When ScZr$_{3}$Mo$_{8}$ in R3m, #160 is calculated with r²SCAN, the volume-normalised absorption cross-section of a small spherical particle in water over 400–700 nm is 9.2 μm²/μm³ and the volume-normalised absorption cross-section of a small spherical particle in water over 700–1350 nm is 2.9 μm²/μm³.
We ran r²SCAN on Rh$_{6}$Zn$_{5}$Ga in Cmmm, #65 and found that its volume-normalised absorption cross-section of a small spherical particle in water over 400–700 nm is 19 μm²/μm³ and its volume-normalised absorption cross-section of a small spherical particle in water over 700–1350 nm is 8.1 μm²/μm³.
We ran r²SCAN on AgIn$_{2}$Ga$_{9}$ in P4/mmm, #123 and found that its volume-normalised absorption cross-section of a small spherical particle in water over 400–700 nm is 4.1 μm²/μm³ and its volume-normalised absorption cross-section of a small spherical particle in water over 700–1350 nm is 1.1 μm²/μm³.
When Ge$_{2}$Te$_{3}$ in R$\bar{3}$m, #166 is calculated with r2SCAN+rVV10, the volume-normalised absorption cross-section of a small spherical particle in water over 400–700 nm is 9.2 μm²/μm³ and the volume-normalised absorption cross-section of a small spherical particle in water over 700–1350 nm is 6.7 μm²/μm³.
We ran r²SCAN on AuCu3-type YSn3 in Pm-3m and found that its volume-normalised absorption cross-section of a small spherical particle in water over 400–700 nm is 11 μm²/μm³ and its volume-normalised absorption cross-section of a small spherical particle in water over 700–1350 nm is 2.6 μm²/μm³.
When Sc$_{2}$CoZn in Cmcm, #63 is calculated with r²SCAN, the volume-normalised absorption cross-section of a small spherical particle in water over 400–700 nm is 15 μm²/μm³ and the volume-normalised absorption cross-section of a small spherical particle in water over 700–1350 nm is 9.9 μm²/μm³.
We ran r²SCAN on ThAs$_{2}$ in Pnma, #62 and found that its volume-normalised absorption cross-section of a small spherical particle in water over 400–700 nm is 9.1 μm²/μm³ and its volume-normalised absorption cross-section of a small spherical particle in water over 700–1350 nm is 2.2 μm²/μm³.
When Sr$_{5}$Ca$_{2}$Sn$_{3}$N$_{2}$ in Cmmm, #65 is calculated with r²SCAN, the volume-normalised absorption cross-section of a small spherical particle in water over 400–700 nm is 13 μm²/μm³ and the volume-normalised absorption cross-section of a small spherical particle in water over 700–1350 nm is 3.8 μm²/μm³.
We ran r²SCAN on Ba$_{2}$Zn$_{7}$In in P$\bar{4}$m2, #115 and found that its volume-normalised absorption cross-section of a small spherical particle in water over 400–700 nm is 21 μm²/μm³ and its volume-normalised absorption cross-section of a small spherical particle in water over 700–1350 nm is 5.1 μm²/μm³.
We ran r²SCAN on Sc4AgAu2Ga in R-3m and found that its volume-normalised absorption cross-section of a small spherical particle in water over 400–700 nm is 20 μm²/μm³ and its volume-normalised absorption cross-section of a small spherical particle in water over 700–1350 nm is 12 μm²/μm³.
We ran r²SCAN on Sc$_{3}$RuZn$_{8}$ in R3m, #160 and found that its volume-normalised absorption cross-section of a small spherical particle in water over 400–700 nm is 15 μm²/μm³ and its volume-normalised absorption cross-section of a small spherical particle in water over 700–1350 nm is 4.9 μm²/μm³.
We ran r²SCAN on Mg3Pd4Sn in I4/mmm and found that its volume-normalised absorption cross-section of a small spherical particle in water over 400–700 nm is 34 μm²/μm³ and its volume-normalised absorption cross-section of a small spherical particle in water over 700–1350 nm is 2.6 μm²/μm³.
We ran r²SCAN on CaPb3 in Pm-3m and found that its volume-normalised absorption cross-section of a small spherical particle in water over 400–700 nm is 11 μm²/μm³ and its volume-normalised absorption cross-section of a small spherical particle in water over 700–1350 nm is 1.6 μm²/μm³.
When Ca$_{2}$Au$_{3}$Al$_{4}$Si in P$\bar{4}$m2, #115 is calculated with r²SCAN, the volume-normalised absorption cross-section of a small spherical particle in water over 400–700 nm is 20 μm²/μm³ and the volume-normalised absorption cross-section of a small spherical particle in water over 700–1350 nm is 5.3 μm²/μm³.
We ran r2SCAN+rVV10 on Rb2RhCl6 in Fm-3m and found that its volume-normalised absorption cross-section of a small spherical particle in water over 400–700 nm is 2.0 μm²/μm³ and its volume-normalised absorption cross-section of a small spherical particle in water over 700–1350 nm is 1.9 μm²/μm³.
We ran r²SCAN on Ag$_{3}$Au$_{2}$Zn$_{2}$ in Immm, #71 and found that its volume-normalised absorption cross-section of a small spherical particle in water over 400–700 nm is 26 μm²/μm³ and its volume-normalised absorption cross-section of a small spherical particle in water over 700–1350 nm is 1.9 μm²/μm³.